formula	space group	method	result
monoclinic Sr4Mn2O7	P21/c, No. 14	HSE06	sizes of the largest moments within atomic spheres (Mn) 3.16 μB
monoclinic LiCa2RuO6	P21/c, No. 14	HSE06	sizes of the largest moments within atomic spheres (Ru) 0.51 μB; sizes of the largest moments within atomic spheres (O) 0.12 μB
monoclinic SrGaMoO5	C2/c, No. 15	HSE06	sizes of the largest moments within atomic spheres (Mo) 0.54 μB
monoclinic Mg2CrSbO6	P21/m, No. 11	HSE06	sizes of the largest moments within atomic spheres (Cr) 2.47 μB